MgNb2Co3Sb3 in Cc
functional: DFT (r2SCAN)
volume of the conventional unit cell: 628.6 Å³
number of atoms in the cell: 36
volume per atom: 17.46 Å³

AlAg in R3̄m
functional: EAM (force field)
volume of the conventional unit cell (hexagonal axes, Z = 6): 200.6 Å³